FeCoPtNi (Pmmm) was studied in DFT-PBE, where its unit cell volume (Z = 1) equals 50.09 Å³.
Within optB88-vdW, NbSi2C3 (P3m1) is found to have a unit cell volume of 71.16 Å³ and a number of atoms in the cell of 6.
Within r2SCAN+rVV10, rhombohedral Mg₂NaAs₂ (R3̄m, No. 166) is found to have a unit cell volume (hexagonal axes) of 345.2 Å³, a number of formula units Z of 3 and a volume per atom of 23.01 Å³.
Within PET-MAD-S 1.6 (machine-learned potential), orthorhombic TiWSiGe (Pmm2, No. 25) is found to have a unit cell volume of 121.0 Å³ and a number of formula units Z of 2.
Within DFT-HSE06, monoclinic Cu₂GeSe₂S (Cc, No. 9) is found to have a unit cell volume (24 atoms) of 497.8 Å³ and a volume per atom of 20.74 Å³.
Al4P3Sb (R3m) was studied in optB88-vdW, where its unit cell volume (hexagonal axes) equals 549.2 Å³ and its number of formula units Z equals 3.
tetragonal Fe₂CsP₂ (I4/mmm, No. 139) was studied in DFT-PBE, where its unit cell volume equals 207.9 Å³ and its number of atoms in the cell equals 10.
monoclinic In₉Ag₁₁ (P2/m, No. 10) was studied in DFT-r2SCAN, where its unit cell volume equals 414.6 Å³ and its number of atoms in the cell equals 20.
Within DFT-r2SCAN, orthorhombic PtRh₂Sb (Immm, No. 71) is found to have a unit cell volume (Z = 2) of 125.2 Å³.
Cd4SSe2Te (P3m1) was studied in DFT-PBE, where its unit cell volume (8 atoms) equals 240.9 Å³.
Hf2TiTe9 (P-1) was studied in rVV10, where its unit cell volume (Z = 2) equals 712.2 Å³.
monoclinic AlGaN₂ (Pm, No. 6) was studied in DFT-PBEsol, where its unit cell volume equals 174.6 Å³ and its number of formula units Z equals 4.